Calculated properties

DFT-PBE gives TaNbC2 [P-6m2] a cell volume of 46.45 Å³, a number of formula units Z of 1 and a volume per atom of 11.61 Å³.